First-principles data

Within DFT (PBEsol), SrInAs in P3m1 is found to have a volume per atom of 29 Å³/atom.

K2CoI3Br in P21/m was studied in r²SCAN+U+rVV10, where its volume per atom equals 38 Å³/atom.

Within DFT (PBEsol), Al<sub>3</sub>CuTi<sub>2</sub> in P-6m2 is found to have a volume per atom of 15 Å³/atom.

Pt2Cu5Ni in I4/mmm was studied in EAM (force field), where its volume per atom equals 12 Å³/atom.